First-principles data

* stannite Cu2HgSiTe4 in I-42m, temperature: 600, bands: hse06, carriers: holes, doping: 19: AMSET without the carriers' screening of phonons (r2SCAN's bands fitted to HSE06's, with spin-orbit coupling) Seebeck coefficient calculated with AMSET at 600 K and a hole concentration of 10¹⁹ cm⁻³ 352 μV K⁻¹, AMSET-calculated p-type power factor maximized over carrier concentration at 600 K 24.9 μW/(cm K²), peak thermoelectric power factor (PF) for holes along the most favorable axis calculated with AMSET at 600 K 25.7 μW/(cm K²), ratio of the maximum p-type power factor along the best axis to the worst-axis power factor at the same carrier concentration (AMSET, 600 K) 1.1, ZT_max (p-type, T = 600 K, κph assumed) 0.83